Computed values

Within r²SCAN+U+rVV10 shifted to the HSE06 gap, Mn2CoO6 (space group C2/m, #12) is found to have a calculated absorption edge offset above Eg of 0.34 eV, a photon energy hν at the 10 per micron onset of direct absorption of 3.13 eV, an absorption coefficient at 589 nm from direct transitions of 0.00 per μm and an ideal solar cell efficiency for a 0.5 μm thick absorber with direct absorption only of 5.8 %.
Ba4GeP4 (space group P4_2/nmc, #137) was studied in r²SCAN+rVV10 shifted to the HSE06 gap, where its calculated absorption edge offset above Eg equals 0.44 eV, its photon energy hν at the 10 per micron onset of direct absorption equals 1.88 eV, its absorption coefficient at 589 nm from direct transitions equals 13 per μm and its ideal solar cell efficiency for a 0.5 μm thick absorber with direct absorption only equals 20.9 %.
Within r²SCAN shifted to the HSE06 gap, Rb2Rh2US6 (space group C2/m) is found to have a calculated absorption edge offset above Eg of 0.08 eV, a photon energy hν at the 10 per micron onset of direct absorption of 2.59 eV, an absorption coefficient at 589 nm from direct transitions of 2.0 per μm and an ideal solar cell efficiency for a 0.5 μm thick absorber with direct absorption only of 22.5 %.
Within r²SCAN shifted to the HSE06 gap, Ag3BO3 (space group R-3c, #167) is found to have a calculated absorption edge offset above Eg of 0.87 eV, a photon energy hν at the 10 per micron onset of direct absorption of 3.95 eV, an absorption coefficient at 589 nm from direct transitions of 0.00 per μm and an ideal solar cell efficiency for a 0.5 μm thick absorber with direct absorption only of 4.8 %.
C16H12N2 (space group P2_1/c, #14) was studied in r²SCAN+rVV10 shifted to the HSE06 gap, where its calculated absorption edge offset above Eg equals 0.00 eV, its photon energy hν at the 10 per micron onset of direct absorption equals 2.96 eV, its absorption coefficient at 589 nm from direct transitions equals 0.00 per μm and its ideal solar cell efficiency for a 0.5 μm thick absorber with direct absorption only equals 5.2 %.
Within r²SCAN shifted to the HSE06 gap, low-pressure Mg3BN3 is found to have a calculated absorption edge offset above Eg of 0.12 eV, a photon energy hν at the 10 per micron onset of direct absorption of 5.12 eV, an absorption coefficient at 589 nm from direct transitions of 0.00 per μm and an ideal solar cell efficiency for a 0.5 μm thick absorber with direct absorption only of 7.9 %.
Within r²SCAN+U shifted to the HSE06 gap, WBa2F8 (space group C2/m, #12) is found to have a calculated absorption edge offset above Eg of 3.42 eV, a photon energy hν at the 10 per micron onset of direct absorption of 6.67 eV, an absorption coefficient at 589 nm from direct transitions of 0.00 per μm and an ideal solar cell efficiency for a 0.5 μm thick absorber with direct absorption only of 0.3 %.
Within r²SCAN+rVV10 shifted to the HSE06 gap, Rb3Au3Cl8 (space group C2/c) is found to have a calculated absorption edge offset above Eg of 0.00 eV, a photon energy hν at the 10 per micron onset of direct absorption of 1.12 eV, an absorption coefficient at 589 nm from direct transitions of 1.3 per μm and an ideal solar cell efficiency for a 0.5 μm thick absorber with direct absorption only of 30.7 %.
ZrCa4N4 (space group P-1, #2) was studied in r²SCAN shifted to the HSE06 gap, where its calculated absorption edge offset above Eg equals 0.57 eV, its photon energy hν at the 10 per micron onset of direct absorption equals 3.31 eV, its absorption coefficient at 589 nm from direct transitions equals 0.00 per μm and its ideal solar cell efficiency for a 0.5 μm thick absorber with direct absorption only equals 9.0 %.
Within r²SCAN+U shifted to the HSE06 gap, Fr2AgNiF6 (space group I4/mmm) is found to have a calculated absorption edge offset above Eg of 0.12 eV, a photon energy hν at the 10 per micron onset of direct absorption of 1.97 eV and an ideal solar cell efficiency for a 0.5 μm thick absorber with direct absorption only of 23.2 %.
Within r²SCAN+rVV10 shifted to the HSE06 gap, FrMg4P3 (space group P4/mmm) is found to have a calculated absorption edge offset above Eg of 0.91 eV, a photon energy hν at the 10 per micron onset of direct absorption of 3.39 eV, an absorption coefficient at 589 nm from direct transitions of 0.014 per μm and an ideal solar cell efficiency for a 0.5 μm thick absorber with direct absorption only of 9.1 %.
Within r²SCAN+rVV10 shifted to the HSE06 gap, AgTbBaS3 (space group C2/m, #12) (remark: 4f levels left out) is found to have a calculated absorption edge offset above Eg of 0.79 eV, a photon energy hν at the 10 per micron onset of direct absorption of 3.51 eV, an absorption coefficient at 589 nm from direct transitions of 0.30 per μm and an ideal solar cell efficiency for a 0.5 μm thick absorber with direct absorption only of 10.6 %.
Within r²SCAN+rVV10 shifted to the HSE06 gap, ScPu2Br6 (space group C2/m) is found to have a calculated absorption edge offset above Eg of 0.02 eV, a photon energy hν at the 10 per micron onset of direct absorption of 0.90 eV and an ideal solar cell efficiency for a 0.5 μm thick absorber with direct absorption only of 27.9 %.
Within r²SCAN shifted to the HSE06 gap, Ba3Li2Si2 (space group Pbcm, #57) is found to have a calculated absorption edge offset above Eg of 0.46 eV, a photon energy hν at the 10 per micron onset of direct absorption of 1.26 eV, an absorption coefficient at 589 nm from direct transitions of 59 per μm and an ideal solar cell efficiency for a 0.5 μm thick absorber with direct absorption only of 12.7 %.
BiYRb2Te4 (space group P2/m, #10) was studied in r²SCAN+rVV10 shifted to the HSE06 gap, where its calculated absorption edge offset above Eg equals 0.09 eV, its photon energy hν at the 10 per micron onset of direct absorption equals 2.59 eV, its absorption coefficient at 589 nm from direct transitions equals 0.00 per μm and its ideal solar cell efficiency for a 0.5 μm thick absorber with direct absorption only equals 15.9 %.
HfBa2P2N6 (space group R-3m, #166) was studied in r²SCAN shifted to the HSE06 gap, where its calculated absorption edge offset above Eg equals 1.53 eV, its photon energy hν at the 10 per micron onset of direct absorption equals 4.62 eV, its absorption coefficient at 589 nm from direct transitions equals 0.00 per μm and its ideal solar cell efficiency for a 0.5 μm thick absorber with direct absorption only equals 0.5 %.
CdBi2O2Se2 (space group P4_2/nmc, #137) was studied in r²SCAN shifted to the HSE06 gap with spin–orbit coupling, where its calculated absorption edge offset above Eg equals 0.31 eV, its photon energy hν at the 10 per micron onset of direct absorption equals 2.29 eV, its absorption coefficient at 589 nm from direct transitions equals 3.9 per μm and its ideal solar cell efficiency for a 0.5 μm thick absorber with direct absorption only equals 21.9 %.
PuCd2Ag3O6 (space group C2/m, #12) was studied in r²SCAN shifted to the HSE06 gap, where its calculated absorption edge offset above Eg equals 0.64 eV, its photon energy hν at the 10 per micron onset of direct absorption equals 3.81 eV, its absorption coefficient at 589 nm from direct transitions equals 0.020 per μm and its ideal solar cell efficiency for a 0.5 μm thick absorber with direct absorption only equals 10.1 %.
Within r²SCAN+rVV10 shifted to the HSE06 gap, EuNa3Br6 (space group R3, #146) is found to have a calculated absorption edge offset above Eg of 0.08 eV, a photon energy hν at the 10 per micron onset of direct absorption of 1.63 eV, an absorption coefficient at 589 nm from direct transitions of 9.0 per μm and an ideal solar cell efficiency for a 0.5 μm thick absorber with direct absorption only of 29.1 %.
Within r²SCAN shifted to the HSE06 gap, TcSrO3 (space group Imma, #74) is found to have a calculated absorption edge offset above Eg of 0.32 eV, a photon energy hν at the 10 per micron onset of direct absorption of 3.25 eV, an absorption coefficient at 589 nm from direct transitions of 0.00 per μm and an ideal solar cell efficiency for a 0.5 μm thick absorber with direct absorption only of 5.1 %.
Within r²SCAN+rVV10 shifted to the HSE06 gap, C34H22N2S6 (space group P-1, #2) is found to have a calculated absorption edge offset above Eg of 0.17 eV, a photon energy hν at the 10 per micron onset of direct absorption of 1.60 eV and an ideal solar cell efficiency for a 0.5 μm thick absorber with direct absorption only of 23.8 %.
Within r²SCAN shifted to the HSE06 gap, KBiCu2S3 (space group P-1) is found to have a calculated absorption edge offset above Eg of 0.12 eV, a photon energy hν at the 10 per micron onset of direct absorption of 2.10 eV, an absorption coefficient at 589 nm from direct transitions of 10 per μm and an ideal solar cell efficiency for a 0.5 μm thick absorber with direct absorption only of 29.1 %.
Within r²SCAN+rVV10 shifted to the HSE06 gap, RbLiUTe3 (space group Cmcm) is found to have a calculated absorption edge offset above Eg of 0.21 eV, a photon energy hν at the 10 per micron onset of direct absorption of 2.12 eV, an absorption coefficient at 589 nm from direct transitions of 7.3 per μm and an ideal solar cell efficiency for a 0.5 μm thick absorber with direct absorption only of 20.0 %.
CsRbPb2Bi2 (space group Imm2) was studied in r²SCAN+rVV10 shifted to the HSE06 gap, where its calculated absorption edge offset above Eg equals 0.60 eV, its photon energy hν at the 10 per micron onset of direct absorption equals 1.34 eV, its absorption coefficient at 589 nm from direct transitions equals 98 per μm and its ideal solar cell efficiency for a 0.5 μm thick absorber with direct absorption only equals 10.9 %.